DFT results

DFT (r2SCAN) run on LaYGa2 in Fm-3m finished: unit cell volume (Z = 4) = 396.5 Å³, volume per atom = 24.78 Å³
DFT (PBEsol) run on Ba4Ge3O10 in I4/mmm, No. 139 finished: cell volume = 442.8 Å³, number of atoms in the cell = 34
DFT (r2SCAN) run on Sn3IrLa in I4mm, No. 107 finished: conventional cell volume (10 atoms) = 252.6 Å³, volume per atom = 25.26 Å³
CHGNet 0.3.0 (machine-learned potential) run on InAuSe2 in I4/mcm, No. 140 finished: unit cell volume (Z = 4) = 385.8 Å³, volume per atom = 24.11 Å³
vdW-DF3-opt2 run on rock-salt ThC finished: unit-cell volume = 151.1 Å³, number of atoms in the cell = 8, volume per atom = 18.89 Å³
PET-OMAD-S (machine-learned potential) run on AlIn4N2As3 in R3m, No. 160 finished: conventional cell volume (hexagonal axes) = 646.4 Å³, number of atoms in the cell = 30, volume per atom = 21.55 Å³
PET-OMat-S (machine-learned potential) run on CuGaSe2 in P42/m finished: volume of the conventional unit cell = 235.5 Å³, number of atoms in the cell = 8
DFT (r2SCAN) run on corundum-type Ta2Mg4O9 finished: volume of the unit cell (30 atoms) = 323.1 Å³
r²SCAN+rVV10 run on ZnMgO2 in I-42d, No. 122 finished: cell volume V = 187.5 Å³, number of atoms in the cell = 16, volume per atom = 11.72 Å³
DFT (r2SCAN) run on Ba3Te2O9 in P63/mmc, No. 194 finished: unit cell volume (Z = 2) = 456.4 Å³
DFT (r2SCAN) run on In2Sc3N5 in C2/m, No. 12 finished: cell volume (20 atoms) = 239.2 Å³
PET-OMat-S (machine-learned potential) run on La3PSe2 in Immm finished: unit cell volume (12 atoms) = 337.9 Å³
Stillinger-Weber (force field) run on Hg6SSe4Te in P3m1 finished: cell volume V = 341.3 Å³, number of formula units Z = 1
r²SCAN+rVV10 run on Ag3AuHf2 in P4mm, No. 99 finished: unit cell volume = 108.7 Å³, number of atoms in the cell = 6
GFN1-xTB (tight binding) run on Si5Ge3 in P-43m, No. 215 finished: unit-cell volume = 182.7 Å³, number of formula units Z = 1
rigid-ion Morse (force field) run on Sn2CaSrO6 in Fm-3m, No. 225 finished: cell volume V = 528.3 Å³, number of atoms in the cell = 40
rSCAN run on Bi2AlIn in P-4m2, No. 115 finished: unit cell volume = 142.4 Å³, number of formula units Z = 1
DFT (PBEsol) run on Cu2MgI4 in I-42m, No. 121 finished: cell volume V (Z = 2) = 439.6 Å³, volume per atom = 31.40 Å³
r²SCAN+U+rVV10 run on Fe2Ca3O5Cl2 in I4/mmm, No. 139 finished: unit cell volume = 340.8 Å³, number of formula units Z = 2, volume per atom = 14.20 Å³
MACE-MPA-0+D3(BJ) (machine-learned potential) run on AlGaN2 in P3m1 finished: unit cell volume = 43.82 Å³, number of formula units Z = 1
DFT (PBEsol) run on Mo2YSi2C in P4/mmm, No. 123 finished: conventional cell volume = 91.59 Å³, number of formula units Z = 1, volume per atom = 15.27 Å³
SevenNet-0 (machine-learned potential) run on Sb2GaAs3 in P3m1, No. 156 finished: cell volume = 182.9 Å³, number of atoms in the cell = 6
DFT (PBEsol) run on MnBa2P2O8 in C2/m, No. 12 finished: volume of the unit cell = 419.8 Å³, number of atoms in the cell = 26
PET-OMAD-S (machine-learned potential) run on Ag7Cu in P4/mmm finished: cell volume V (8 atoms) = 127.7 Å³
DFT (PBEsol) run on TiAg2STe2 in Cmc21, No. 36 (remark: doubtful: a reported test of magnetic order or of stability may not show what is said of it) finished: conventional cell volume = 540.5 Å³, number of atoms in the cell = 24
DFT (r2SCAN) run on NaBeBO3 in P-1 finished: volume of the conventional unit cell (12 atoms) = 116.8 Å³, volume per atom = 9.730 Å³
PBE+U run on RhMnBa3O6 in C2/c, No. 15 finished: cell volume = 686.8 Å³, number of atoms in the cell = 44
PET-OMat-S (machine-learned potential) run on WHfSi in P-62m, No. 189 finished: unit-cell volume (9 atoms) = 149.3 Å³
DFT (r2SCAN) run on TcTi7O16 in C2/c, No. 15 finished: conventional cell volume = 1106 Å³, number of formula units Z = 4, volume per atom = 11.52 Å³
r²SCAN+rVV10 run on InTe2 in C2/m, No. 12 finished: unit cell volume = 421.2 Å³, number of formula units Z = 4
r²SCAN+D3(BJ) run on Cu4Si in I-42m, No. 121 finished: conventional cell volume = 128.2 Å³, number of formula units Z = 2, volume per atom = 12.82 Å³
DFT (r2SCAN) run on IrTb3Te2 in C2/m, No. 12 finished: unit cell volume (Z = 4) = 673.0 Å³